Within HSEsol, KSr2NClF (P3m1) is found to have a magnetic moment of 0.00 μB/formula unit.
the barium indium hafnium oxide Ba3InHf2O9 (P-3m1, no. 164) was studied in r2SCAN, where its magnetic moment equals 1.00 μB/formula unit.
Within PBEsol, the palladium cobalt silicide PdCo7Si4 (Pmm2, no. 25) (remark: another spin order may be lower) is found to have a magnetic moment of 1.43 μB/formula unit.
Within vdW-DF2, intermetallic Fe4CoAl2 (R-3m, no. 166) is found to have a magnetic moment of 8.29 μB/formula unit.
the potassium nickel fluoride KNiF4 (R-3, no. 148) was studied in r2SCAN+U, where its magnetic moment equals 1.00 μB/formula unit.
Within r2SCAN, the calcium ruthenium fluoride CaRuF6 (P312, no. 149) is found to have a magnetic moment of 0.00 μB/formula unit.
LaNi3Pt2 (Cmmm) was studied in r2SCAN, where its magnetic moment equals 1.65 μB/formula unit.
Within vdW-DF3-opt2, Tb2NCl2 (P-3m1, no. 164) (remark: 4f moments left out) is found to have a magnetic moment of 0.00 μB/formula unit.